DFT results

| formula | symmetry | case | functional | remark | result |
|---|---|---|---|---|---|
| TaS | P-6m2 | - | PET-OMAD-S (machine-learned potential) | - | C44 128.2 GPa; Poisson's ratio (Voigt–Reuss–Hill average) 0.332; polycrystalline longitudinal sound velocity 5.007 km s⁻¹; polycrystalline transverse sound velocity 2.511 km s⁻¹; Debye temperature Θ_D from the average sound velocity 339.9 K |
| GdNi4B | P6/mmm | - | r²SCAN | - | d ln μ/d ln V of the magnetic moment μ 0.15; bulk modulus −V(∂P/∂V) 170 GPa |
| SrZnPF | P4/nmm | zinc-on-strontium antisite defect | r²SCAN with HSE06 band edges | - | ZPL energy for hole capture by the -1 charge state 1.06 eV; d_FC (hole capture, initial charge state -1) 0.39 eV; mean energy of the phonons coupled to hole capture by a centre of charge -1 26 meV; lower bound on the Huang–Rhys factor S for hole capture in charge state -1 15.3; classical activation energy for non-radiative capture of a hole by the defect with charge -1 0.29 eV; peak photon energy emitted if hole capture by the -1 charge state is radiative 0.67 eV |
| ScAgAu2Zn2 | P-3m1 | - | r²SCAN | - | L* (CIELAB colour) 82; a* 0.00; CIELAB b* 8; CIE 1976 a,b chroma 8 |
| PdNb2S6 | C2/m | bromine incorporated on the sulfur sublattice (site 2 of 3), 1/18 substitution | rVV10 | - | substitution energy E_sub 0.12 eV |
| KAgMnI4 | I-4 | - | r²SCAN+U+rVV10 | - | hull distance 63 meV per atom; ρ 4.32 g/cm^3; ΔE_f with SOC -0.847 eV per atom |
| ordered Hf0.5Ti0.5RuO4 | Cmm2 | - | DFT-LDA | - | density of states N(E) averaged over approximately E_F ± 0.4 eV 0.454 states/eV per atom |
| Mg3Se2S | Cc | sulfur-on-selenium antisite defect, 4a site (0.38, 0.25, 0.63), most favorable growth conditions for the defect | r²SCAN+rVV10 with HSE06 band edges | - | formation energy with the Fermi level at midgap 0.10 eV |
| Mg2FeGaMo2O8 | Pmma | - | r²SCAN+U | - | compression modulus 180 GPa |
| Ba2CuZnMn2F14 | C2/c | - | r²SCAN+U | - | average Bader volume per Ba atom 23.0 Å³; average Bader volume per Cu atom 9.1 Å³; average Bader volume per Zn atom 9.1 Å³; average Bader volume per Mn atom 7.4 Å³; average Bader volume per F atom 13.1 Å³ |
| Fm-3m Co(110) on R3m GeTe(11-20) | - | - | r²SCAN+rVV10 | this method failed a lab check: work of separation | interfacial work of separation 2.56 J/m2 |
| Sc5Rh6Cu | Immm | - | r²SCAN | - | principal component of the electric field gradient at the copper site 0.33 ×10²¹ V/m²; asymmetry parameter η of the Cu EFG tensor 0.90; Cu quadrupolar coupling constant C_Q (absolute value) 1.76 MHz; highest nuclear quadrupole resonance frequency of copper 0.991 MHz |
| CaS | - | S migration by the vacancy mechanism, rock-salt, charge +2 | HSE | not checked against measurements | migration energy for a single jump over the shortest distance (4.03 Å) 1.89 eV |
| 2H-MoS2 | - | complex formed by fluorine incorporated on the sulfur sublattice and selenium incorporated on the sulfur sublattice | r²SCAN | F_S–Se_S(0) has its parts in two layers | pairing energy for (F(S)–Se(S))× from F(S)× + Se(S)× (> 0 is attractive) 0.01 eV |
| La2Ag2In3 | C2/m | - | r²SCAN | - | R at λ = 450 nm 51 %; R at λ = 550 nm 58 %; R at λ = 633 nm 59 %; R at λ = 650 nm 59 % |
| Tl2Cu2SnBr6 | C2/m | - | r²SCAN+rVV10 shifted to the HSE06 gap | - | index of refraction along c at a wavelength of 589 nm 2.37; real part of the refractive index for E ∥ b at 589 nm 2.37; refractive index at 589 nm normal to the bc plane 2.51 |
| NaIn(SeO3)2 | Pnma | - | r²SCAN | - | energy offset between the first and second valence bands 0.00 eV |
| C5H4N2O2 | P21/m | under 2 GPa | HSE06+D3(BJ) | - | calculated energy band gap 4.28 eV |
| Fe5O8 | C2/m | - | r²SCAN+U shifted to the HSE06 gap | - | calculated absorption onset relative to the band gap 0.25 eV; photon energy at which the direct absorption coefficient reaches 10 μm⁻¹ 3.39 eV; coefficient of direct absorption for 589 nm light 2.0 per μm; limiting efficiency of a 0.5-micrometre-thick solar cell based on the direct absorption spectrum 22.1 % |
| ordered TiRhSb0.5As0.5 | Pm | phosphorus incorporated on the arsenic sublattice, 1a site (0.25, 0, 0.24), most favorable growth conditions for the defect | r²SCAN with HSE06 band edges | - | formation energy in the 0 charge state with the Fermi level at the valence band maximum 0.58 eV |
| AgPt2Se3 | P-3m1 | 600 K | r²SCAN | - | median heat-carrier speed in the least thermally conductive direction 1.0 km s⁻¹; τ_median of heat carriers along the axis of smallest κ 7.0 ps |
| ordered Mg0.5Zn0.5Lu | P4/mmm | - | MACE-MPA-0 (machine-learned potential) | - | mean atomic volume 23.7 A^3/atom |
| SrCaTeSe | R3m | electrons | r²SCAN + spin-orbit coupling | - | maximum power factor divided by relaxation time at 300 K 10 ×10¹⁰ W/(m K² s); maximum power factor divided by relaxation time at 600 K 29 ×10¹⁰ W/(m K² s); maximum power factor divided by relaxation time at 900 K 52 ×10¹⁰ W/(m K² s) |
| Tb4Bi3 | I-43d | - | r²SCAN+rVV10 | - | magnitude of the Tb spin magnetic moment with spin-orbit coupling, excluding 4f moments 0.31 Bohr magnetons; net spin magnetic moment with spin-orbit coupling, excluding 4f moments 2.61 μB per formula unit |
| BaPt2P3 | P21/c | Se on P's site, site 4e at 0.07 0.12 0.57, in the growth that favours it most | r²SCAN with HSE06 band edges | - | formation energy with the Fermi level at midgap 1.31 eV |
| La3Y2Mg3 | Immm | - | r²SCAN | - | d ln μ/d ln V of the magnetic moment μ 8.40; bulk modulus −V(∂P/∂V) 34.3 GPa |
| W | Pm-3n | -1.2% (110) biaxial strain | HSE | - | softest optical mode frequency at q = 0 (negative if unstable) 100.5 cm⁻¹ |
| La2Te | Cmcm | - | r²SCAN+rVV10 | - | maximum ρλ over the transport axes 46.8 ×10⁻¹⁶ Ω m² |
| VNi | Cmmm | - | GGA-PBEsol | - | calculated energy band gap 0.00 eV |
| K2HgUI6 | R3 | - | r²SCAN+U | - | effective valence band density of states (300 K) 2e+19 cm⁻³; spacing between the uppermost valence band and the next one of like spin 0.57 eV; energy distance to the opposite-spin VBM 0.21 eV |
| ordered Ta0.75Nb0.25Rh | I4/mmm | - | HSE | - | softest optical mode frequency at q = 0 (negative if unstable) 72.34 cm⁻¹ |
| ZrGe2O6 | P-31m | - | HSE | - | calculated direct gap E_g^dir 5.49 eV |